Task: estimate the r2SCAN meta-GGA result for Pd3Ag (Imm2).
Answer: interband ε2 (0.5 eV) 76, interband ε2 (0.75 eV) 46, interband ε2 (1 eV) 35, interband ε2 (1.25 eV) 29, interband ε2 (1.5 eV) 24 and interband ε2 (2 eV) 16

Task: estimate the r2SCAN meta-GGA result for TiTaCAs (P63mc).
Answer: interband ε2 (3 eV) 14 and interband ε2 (5 eV) 11

Task: estimate the r2SCAN meta-GGA result for Ba3InSb2O9 (P-3m1).
Answer: interband ε2 (0.5 eV) 0.00, interband ε2 (0.75 eV) 0.00, interband ε2 (1 eV) 0.00, interband ε2 (1.25 eV) 0.40, interband ε2 (1.5 eV) 5.0 and interband ε2 (2 eV) 1.1

Task: estimate the r2SCAN meta-GGA result for La2Rh (Cmcm).
Answer: interband ε2 (3 eV) 13 and interband ε2 (5 eV) 7.7

Q: What does r2SCAN meta-GGA give for CoPt (C2/m)?
A: The interband ε2 (3 eV) is 15 and the interband ε2 (5 eV) is 6.4.

Q: What does r2SCAN meta-GGA give for Zr5Ni2Rh (I4/mcm)?
A: The interband ε2 (0.5 eV) is 101, the interband ε2 (0.75 eV) is 80, the interband ε2 (1 eV) is 54, the interband ε2 (1.25 eV) is 44, the interband ε2 (1.5 eV) is 30 and the interband ε2 (2 eV) is 22.

Task: estimate the r2SCAN+rVV10 result for Ca2LaInTe4 (P2/m).
Answer: interband ε2 (3 eV) 8.5 and interband ε2 (5 eV) 11

Task: estimate the r2SCAN meta-GGA result for Sc6TeSe5 (C2/m).
Answer: interband ε2 (0.5 eV) 31, interband ε2 (0.75 eV) 27, interband ε2 (1 eV) 26, interband ε2 (1.25 eV) 11, interband ε2 (1.5 eV) 7.1 and interband ε2 (2 eV) 3.5

Q: What does r2SCAN meta-GGA give for Mg2AuZn6 (C2/m)?
A: The interband ε2 (0.5 eV) is 95, the interband ε2 (0.75 eV) is 77, the interband ε2 (1 eV) is 47, the interband ε2 (1.25 eV) is 37, the interband ε2 (1.5 eV) is 32 and the interband ε2 (2 eV) is 28.

Q: What does r2SCAN meta-GGA give for TiNbCP (P-3m1)?
A: The interband ε2 (3 eV) is 15 and the interband ε2 (5 eV) is 10.

Task: estimate the r2SCAN meta-GGA result for Rh5Zn (Cmmm).
Answer: interband ε2 (3 eV) 14 and interband ε2 (5 eV) 5.4

Task: estimate the r2SCAN meta-GGA result for MoCo2Ru (P4/mmm).
Answer: interband ε2 (3 eV) 29 and interband ε2 (5 eV) 7.4

Task: estimate the r2SCAN meta-GGA result for V6IrGa (Pm-3).
Answer: interband ε2 (0.5 eV) 105, interband ε2 (0.75 eV) 63, interband ε2 (1 eV) 62, interband ε2 (1.25 eV) 60, interband ε2 (1.5 eV) 44 and interband ε2 (2 eV) 31

Q: What does r2SCAN+rVV10 give for Y2TeSe (P63/mmc)?
A: The interband ε2 (0.5 eV) is 59, the interband ε2 (0.75 eV) is 44, the interband ε2 (1 eV) is 31, the interband ε2 (1.25 eV) is 16, the interband ε2 (1.5 eV) is 13 and the interband ε2 (2 eV) is 12.

Q: What does r2SCAN meta-GGA give for CaRu2PN (Cmcm)?
A: The interband ε2 (3 eV) is 13 and the interband ε2 (5 eV) is 5.1.

Task: estimate the r2SCAN meta-GGA result for Ta4AlC2P (P-6m2).
Answer: interband ε2 (0.5 eV) 25, interband ε2 (0.75 eV) 42, interband ε2 (1 eV) 28, interband ε2 (1.25 eV) 21, interband ε2 (1.5 eV) 28 and interband ε2 (2 eV) 18